Simulation summary

Sn$_5$PbO$_8$ in #10 by r2SCAN => cell volume V 235.2 Å³, number of atoms in the cell 14